Computed values

Hg2SnSiP4 (I-4)
functional: PBEsol
volume of the unit cell: 367.0 Å³
number of atoms in the cell: 16

LiBeBrCl2 (Cmc21)
functional: PBE
volume of the unit cell (Z = 4): 480.4 Å³